Q: What does r²SCAN+SOC give for InSe (I4/mmm) (remark: The undoped crystal's own electrons and holes change the coefficient by 10 μV/K or more up to 10²⁰ per cm³ at 300 K, up to 10²⁰ at 600 K and up to 10²⁰ at 900 K, and the second set's often at heavier doping and lower temperature too. Those values, of which some even have their sign reversed, hang on the overlap, and on giving electrons and holes the same relaxation time. r2SCAN can close a real gap. HSE06 gives these bands a gap of 0.13 eV)?
A: The intrinsic Seebeck coefficient at room temperature with DOS scattering is -21 uV/K, the intrinsic Seebeck coefficient at 600 K with DOS scattering is -45 uV/K and the intrinsic Seebeck coefficient at 900 K with DOS scattering is -62 uV/K.

Q: What does HSE06 give for trigonal Cl6CrNiTl (P312, trigonal)?
A: The calculated direct gap Eg^dir is 3.41 eV and the calculated band gap with SOC is 3.34 eV.

Q: What does r²SCAN give for triclinic bismuth sesquioxide (P-1, triclinic)?
A: The density ρ is 8.59 g/cm^3, the energy relative to the most stable decomposition products is 31 meV per atom and the atomization energy per atom is 3.87 eV/atom.
Experiment gives Bi2O3 (P21/c) a cohesive energy of 1735.6 kJ/mol (298.15 K, enthalpy of atomisation at 298 K). Experiment gives Bi2O3 (α (bismite), P21/c) a density of 9.371 g/cm³ (X-ray).

Q: What does r²SCAN with HSE06 band edges give for La on Ba's site in BaGeSi3O9 (P-6c2) (remark: further charges may be stable)?
A: The E(1+/1-) - E_VBM is 4.94 eV and the E_CBM - E(1+/1-) is 1.06 eV.

Task: estimate the r²SCAN+rVV10 with HSE06 band edges result for the Ir(111)/BaS3(100) interface (remark: this method failed a lab check: a barrier's change between two metals on one substrate).
Answer: φBn 1.19 eV and φBp 1.26 eV

Q: What does r²SCAN give for cubic Be4O7Te (F-43m, cubic)?
A: The enthalpy of formation is -2.4 eV/atom.

Q: What does GGA-PBEsol give for orthorhombic BrCl3PdTl2 (Amm2, orthorhombic) (uniaxially strained by -0.8% along [001])?
A: The static k value is 13.

Task: estimate the r²SCAN+D3(BJ)-ATM result for orthorhombic Al2GaN4Y (Pmm2, orthorhombic) (uniaxially strained by +2.4% along [010]).
Answer: lowest zone-center optical phonon frequency (negative if imaginary) 137.1 1/cm, ⟨ε∞⟩ 5.427 and orientationally averaged refractive index in the long-wavelength limit 2.330

Task: estimate the r²SCAN with HSE06 band edges result for a Mg_Si center in sinoite (disilicon dinitride oxide).
Answer: emission FWHM at room temperature for electron capture in charge state -1 0.76 eV

Q: What does r²SCAN+rVV10 give for Fm-3m Ir(111) on Fm-3m ZrB12(111)?
A: The W_sep is 5.53 J/m^2, the minimum atom–atom distance between film and substrate is 2.18 Å and the junction contact potential is -0.453 eV.

Q: What does HSE06 give for CsGaH (C2/m)?
A: The calculated Eg is 0.0 eV.

Q: What does HSE06 give for an Al_Zr center in non-crystalline zirconium-oxygen (33.3 at.% Zr and 66.7 at.% O) (remark: this method failed its lab check; a learned potential made the glass)?
A: The SD of the (0/-1) level above EV over sites is 0.22 eV.

Task: estimate the r²SCAN+U and HSE06 result for gadolinite (Be2FeO10Si2Y2).
Answer: frequency of the strongest IR mode 987 1/cm, highest infrared intensity among the vibrational modes 1766 km/mol, sum of infrared (IR) band intensities 13365 km/mol and maximum polar LO phonon wavenumber 1106 1/cm

Task: estimate the r²SCAN+SOC result for holes in Al17O21N3 (P1) (remark: The holes are so heavy that they may hop rather than move in bands, which the calculation assumes).
Answer: peak relaxation-time-normalized power factor at room temperature 5.3 ×10¹⁰ W/(m K² s), peak relaxation-time-normalized power factor at 600 K 5.3 ×10¹⁰ W/(m K² s) and peak relaxation-time-normalized power factor at 900 K 6.0 ×10¹⁰ W/(m K² s)

Q: What does HSE06 give for Bi5S8 (F-43m)?
A: The D(E) averaged from about 0.4 eV below to about 0.4 eV above EF is 0.224 states/eV per atom.

Task: estimate the r²SCAN result for HgAl2Te4 (P-42m).
Answer: enthalpy of formation -0.5 eV/atom

Q: What does r²SCAN+rVV10 give for P6422 TaSi2(10-10) on Fm-3m CaF2(110)?
A: The minimum atom–atom distance between film and substrate is 2.22 Å and the dipole-induced potential shift at the interface is 1.97 eV.

Task: estimate the r²SCAN+U result for CaCr(PO4)2 (C2/m).
Answer: average Ca Bader charge 1.70 e, average Cr Bader charge 2.17 e, average P Bader charge 3.88 e and average O Bader charge -1.45 e

Q: What does r²SCAN with the gap of HSE06, with independent particles give for half-Heusler HfRhSb (F-43m) (gap: HSE06, wavelength: 248, period: 100, width: 30, height: 150)?
A: The n (film, λ = 248 nm) is 3.54 and the 248 nm k value of the film is 2.31.

Q: What does HSE06 give for monoclinic C15H11Br2N3Zn (C2/c, monoclinic)?
A: The calculated direct gap Eg^dir is 3.67 eV and the calculated band gap with SOC is 3.57 eV.

Task: estimate the HSE12s result for A15 GeV3 (under uniaxial strain of -1.5% in the [001] direction, other dimensions fixed).
Answer: calculated Eg 0.0 eV
Experimentally, unstrained GeV3 (A15, Pm-3n) has a band gap of 0 eV (a metal, no gap).

Task: estimate the r²SCAN+DMFT at 600 K with a fixed double counting, paramagnetic result for cubic O3SrV (double counting: fixed, bands: r2scan, kelvin: 600).
Answer: DMFT gap in the paramagnetic phase 0.0 eV, maximum single-axis long-lived local moment of the paramagnetic phase from DMFT 0.35 μ_B and maximum instantaneous local moment along a single axis (DMFT) 1.59 μ_B

Task: estimate the r²SCAN+rVV10 result for C13H17BO3 (P-1).
Answer: electron effective mass in a direction tilted 5 degrees from the a axis 7.5 m0 and effective electron mass at 17° to the ab-plane normal 47 m0

Task: estimate the r²SCAN result for the (221) A15 SbV3 surface.
Answer: WF 4.1 eV